1. HfFe4Si2 (space group Pnnm, #58): r²SCAN E_above_hull 42 meV per atom, atomization energy per atom 5.28 eV/atom, density of states at the Fermi level 0.42 per eV per atom, bare electronic specific heat coefficient γ 6.93 mJ/(mol K²), D_calc 8.37 g/cc, E_form (SOC) -0.375 eV/atom
2. BaCu2Ga2 (space group C2/c, #15): r²SCAN E_above_hull 36 meV per atom, atomization energy per atom 3.41 eV/atom, density of states at the Fermi level 0.30 per eV per atom, bare electronic specific heat coefficient γ 3.50 mJ/(mol K²), D_calc 6.19 g/cc